| compound | method | remark | result |
|---|---|---|---|
| a-HfO2–Nb2O5–La2O3–TiO2 (60.8 mol% HfO2, 13.9 mol% Nb2O5, 12.7 mol% La2O3, 12.7 mol% TiO2) | r2SCAN+rVV10 | a learned potential made the glass; this method failed its lab check; its conductivities tend to be low | harmonic (Allen-Feldman) thermal conductivity at 600 K 0.941 W/(m·K) |
| a-Al2O3-La2O3-TiO2 (molar ratio 70.4:14.8:14.8) | r2SCAN+rVV10 | a learned potential made the glass; this method failed its lab check; its conductivities tend to be low | harmonic (Allen-Feldman) thermal conductivity at 600 K 1.39 W/(m·K) |
| amorphous Hf56Ta34Ba10 oxide | r2SCAN+rVV10 | a learned potential made the glass; this method failed its lab check; its conductivities tend to be low | harmonic (Allen-Feldman) thermal conductivity at 600 K 0.858 W/(m·K) |
| a-Si0.91Sr0.09O0.47N0.96 | r2SCAN+rVV10 | a learned potential made the glass; this method failed its lab check; its conductivities tend to be low | harmonic (Allen-Feldman) thermal conductivity at 100 K 0.406 W/(m·K); harmonic (Allen-Feldman) thermal conductivity at 150 K 0.645 W/(m·K); harmonic (Allen-Feldman) thermal conductivity at 200 K 0.829 W/(m·K); harmonic (Allen-Feldman) thermal conductivity at 250 K 0.968 W/(m·K); harmonic (Allen-Feldman) thermal conductivity at 400 K 1.22 W/(m·K); harmonic (Allen-Feldman) thermal conductivity at 500 K 1.30 W/(m·K) |
| a-Se58Sb35Ag7 | r2SCAN+rVV10 | a learned potential made the glass; this method failed its lab check; its conductivities tend to be low | harmonic (Allen-Feldman) thermal conductivity at 100 K 0.165 W/(m·K); harmonic (Allen-Feldman) thermal conductivity at 150 K 0.177 W/(m·K); harmonic (Allen-Feldman) thermal conductivity at 200 K 0.181 W/(m·K); harmonic (Allen-Feldman) thermal conductivity at 250 K 0.184 W/(m·K); harmonic (Allen-Feldman) thermal conductivity at 400 K 0.186 W/(m·K); harmonic (Allen-Feldman) thermal conductivity at 500 K 0.187 W/(m·K) |
| amorphous In6Se94 | r2SCAN+rVV10 | a learned potential made the glass; this method failed its lab check; its conductivities tend to be low | harmonic (Allen-Feldman) thermal conductivity at 100 K 0.124 W/(m·K); harmonic (Allen-Feldman) thermal conductivity at 150 K 0.129 W/(m·K); harmonic (Allen-Feldman) thermal conductivity at 200 K 0.131 W/(m·K); harmonic (Allen-Feldman) thermal conductivity at 250 K 0.133 W/(m·K); harmonic (Allen-Feldman) thermal conductivity at 400 K 0.134 W/(m·K); harmonic (Allen-Feldman) thermal conductivity at 500 K 0.134 W/(m·K) |
| a-HfO2–Ta2O5 (71.8 mol% HfO2, 28.2 mol% Ta2O5) | r2SCAN+rVV10 | a learned potential made the glass; this method failed its lab check; its conductivities tend to be low | harmonic (Allen-Feldman) thermal conductivity at 600 K 0.858 W/(m·K) |
| a-ZrO2-BaO (molar ratio 79:21) | r2SCAN+rVV10 | a learned potential made the glass; this method failed its lab check; its conductivities tend to be low | harmonic (Allen-Feldman) thermal conductivity at 100 K 0.392 W/(m·K); harmonic (Allen-Feldman) thermal conductivity at 150 K 0.545 W/(m·K); harmonic (Allen-Feldman) thermal conductivity at 200 K 0.653 W/(m·K); harmonic (Allen-Feldman) thermal conductivity at 250 K 0.728 W/(m·K); harmonic (Allen-Feldman) thermal conductivity at 400 K 0.842 W/(m·K); harmonic (Allen-Feldman) thermal conductivity at 500 K 0.876 W/(m·K) |